Computed values

PBE run on TaBe₃ [#166] finished: rigidity modulus = 140.6 GPa, modulus of elasticity = 328 GPa
PBE run on CrSn2 [C2/c], no spin finished: rigidity modulus = 60 GPa, modulus of elasticity = 149 GPa